Pa2CCl2 [R-3m, rhombohedral]; r2SCAN+D4; crystal density: 8.36 g cm⁻³; E_hull (compound itself excluded from the hull): -60 meV per atom; total DOS at the Fermi energy: 0.41 per eV per atom